DFT results

r²SCAN with HSE06 band edges gives interstitial O in SrGeTeO6 (P312) (in the growth that favours it most) a defect formation energy of the -2 charge state for E_F at the valence band edge of 11.35 eV.